DFT results

1. SrCd2O3 (Immm): SevenNet-0 (machine-learned potential) formation energy from the elements -1.56 eV atom⁻¹
2. NaMgCuF₆ (P312): HSE06 (remark: doubtful) effective mass of electrons 5.77 m_e